First-principles data

compound & space group & theory & net magnetization [μ_B/atom] \\
\hline
monoclinic Mg1 Mo1 Na2 O4 & No. 10 & r2SCAN+U & 0.00 \\
monoclinic Sn3 Sr1 Te4 & No. 6 & r2SCAN+rVV10 & 0.00 \\